Calculated properties

Se68Ge32 glass was studied in r2SCAN+rVV10 (remark: a learned potential made the glass; this method failed its lab check; its conductivities tend to be low), where its thermal conductivity (Allen-Feldman, 300 K) equals 0.152 W/m·K and its heat diffusivity at room temperature equals 0.120 mm²/s.
Within r2SCAN+rVV10, SiO2-Al2O3-TiO2 glass (molar ratio 62.5:25:12.5) (remark: a learned potential made the glass; this method failed its lab check; its conductivities tend to be low) is found to have a thermal conductivity (Allen-Feldman, 300 K) of 1.02 W/m·K and a heat diffusivity at room temperature of 0.502 mm²/s.
Within r2SCAN+rVV10, C0.7H0.3 glass (2.675 g/cm3) (remark: a learned potential made the glass; the glass is under strong stress; this method failed its lab check; its conductivities tend to be low) is found to have a thermal conductivity (Allen-Feldman, 300 K) of 2.03 W/m·K and a heat diffusivity at room temperature of 1.04 mm²/s.
La2O3-Al2O3-TiO2-Nb2O5 glass (molar ratio 53.2:19.8:19.8:7.2) was studied in r2SCAN+rVV10 (remark: a learned potential made the glass; this method failed its lab check; its conductivities tend to be low), where its thermal conductivity (Allen-Feldman, 300 K) equals 0.753 W/m·K and its heat diffusivity at room temperature equals 0.343 mm²/s.